{"formula": "As2TeSe2", "sg": "#36", "case": "start: r²SCAN", "xc": "G0W0@r2SCAN", "minimum direct gap from r²SCAN-based G₀W₀ [eV]": 1.97, "offset of the smallest direct gap above the band gap in G0W0 starting from r2SCAN [eV]": 0.11}
{"formula": "KYSiSe4", "sg": "#4", "case": "start: r²SCAN", "xc": "G0W0@r2SCAN", "minimum direct gap from r²SCAN-based G₀W₀ [eV]": 3.88, "offset of the smallest direct gap above the band gap in G0W0 starting from r2SCAN [eV]": 0.09}
{"formula": "beryllium aluminum sulfide (Be7Al2S10)", "sg": "#5", "xc": "G0W0@r2SCAN", "minimum direct gap from r²SCAN-based G₀W₀ [eV]": 4.03, "offset of the smallest direct gap above the band gap in G0W0 starting from r2SCAN [eV]": 0.18}
{"formula": "Na2MgH4", "sg": "I4/mmm", "case": "start: r²SCAN", "xc": "G0W0@r2SCAN", "minimum direct gap from r²SCAN-based G₀W₀ [eV]": 6.72, "offset of the smallest direct gap above the band gap in G0W0 starting from r2SCAN [eV]": 0.49}
{"formula": "TlCl (thallium(I) chloride)", "sg": "#221", "case": "start: r²SCAN", "xc": "G0W0@r2SCAN", "minimum direct gap from r²SCAN-based G₀W₀ [eV]": 3.64, "offset of the smallest direct gap above the band gap in G0W0 starting from r2SCAN [eV]": 0.00, "experimental value": "smallest direct gap = 3.41 eV (CsCl structure, 4.2 K, X6+ to X6-)"}
{"formula": "palladium indium sulfide (PdIn2S4)", "sg": "#87", "case": "start: r²SCAN", "xc": "G0W0@r2SCAN", "minimum direct gap from r²SCAN-based G₀W₀ [eV]": 3.05, "offset of the smallest direct gap above the band gap in G0W0 starting from r2SCAN [eV]": 0.08}
{"formula": "lithium bismuth telluride (LiBiTe2)", "sg": "#43", "case": "start: r²SCAN", "xc": "G0W0@r2SCAN", "minimum direct gap from r²SCAN-based G₀W₀ [eV]": 1.13, "offset of the smallest direct gap above the band gap in G0W0 starting from r2SCAN [eV]": 0.15}
{"formula": "K3AsS4 (potassium thioarsenate)", "sg": "#217", "xc": "G0W0@r2SCAN", "minimum direct gap from r²SCAN-based G₀W₀ [eV]": 4.33, "offset of the smallest direct gap above the band gap in G0W0 starting from r2SCAN [eV]": 0.00}
{"formula": "La2O2Te", "sg": "I4/mmm", "xc": "G0W0@r2SCAN", "minimum direct gap from r²SCAN-based G₀W₀ [eV]": 3.94, "offset of the smallest direct gap above the band gap in G0W0 starting from r2SCAN [eV]": 0.59}
{"formula": "chalcopyrite MgSnP2", "case": "start: r²SCAN", "xc": "G0W0@r2SCAN", "minimum direct gap from r²SCAN-based G₀W₀ [eV]": 2.31, "offset of the smallest direct gap above the band gap in G0W0 starting from r2SCAN [eV]": 0.00}
{"formula": "rubidium silver carbide (Rb3AgC4)", "sg": "#166", "case": "start: r²SCAN", "xc": "G0W0@r2SCAN", "minimum direct gap from r²SCAN-based G₀W₀ [eV]": 5.25, "offset of the smallest direct gap above the band gap in G0W0 starting from r2SCAN [eV]": 0.35}
{"formula": "KWO2N", "sg": "#15", "case": "start: r²SCAN", "xc": "G0W0@r2SCAN", "minimum direct gap from r²SCAN-based G₀W₀ [eV]": 5.04, "offset of the smallest direct gap above the band gap in G0W0 starting from r2SCAN [eV]": 0.06}
{"formula": "pyrochlore scandium disilicate", "sg": "#227", "xc": "G0W0@r2SCAN", "minimum direct gap from r²SCAN-based G₀W₀ [eV]": 6.83, "offset of the smallest direct gap above the band gap in G0W0 starting from r2SCAN [eV]": 0.08}
{"formula": "Ca2NF (calcium nitride fluoride)", "sg": "#227", "xc": "G0W0@r2SCAN", "minimum direct gap from r²SCAN-based G₀W₀ [eV]": 3.58, "offset of the smallest direct gap above the band gap in G0W0 starting from r2SCAN [eV]": 0.00}
{"formula": "Zr2HS3Br3", "sg": "#8", "xc": "G0W0@r2SCAN", "minimum direct gap from r²SCAN-based G₀W₀ [eV]": 3.76, "offset of the smallest direct gap above the band gap in G0W0 starting from r2SCAN [eV]": 0.07}